First-principles data

[r2SCAN+rVV10] HgGeBr4 in C2/m: layer ionisation energy = 6.66 eV, layer electron affinity = 4.70 eV, layer thickness between outermost nuclei = 3.25 Å, layer spacing in the crystal = 6.31 Å, shortest contact between layers = 3.85 Å
[r2SCAN+U+rVV10] monoclinic SnVI4 in C2/m: layer ionisation energy = 5.52 eV, layer electron affinity = 3.19 eV, layer net moment = 3 μB per formula unit, layer thickness between outermost nuclei = 3.56 Å, layer spacing in the crystal = 6.88 Å, shortest contact between layers = 4.08 Å
[r2SCAN+rVV10] monoclinic SnTeSe4 in P2/m: layer ionisation energy = 5.71 eV, layer electron affinity = 5.15 eV, layer thickness between outermost nuclei = 3.28 Å, layer spacing in the crystal = 6.28 Å, shortest contact between layers = 3.68 Å
[r2SCAN+rVV10] rhombohedral magnesium telluride in R-3m: layer ionisation energy = 6.28 eV, layer electron affinity = 2.84 eV, layer thickness between outermost nuclei = 3.66 Å, layer strain when freed = 0.0 %, layer spacing in the crystal = 7.12 Å, shortest contact between layers = 4.37 Å